Calculated properties

At the DFT-PBEsol level, CoIrCuZn in F-43m (remark: another spin order may be lower) shows a net moment m per formula unit of 2.11 μB.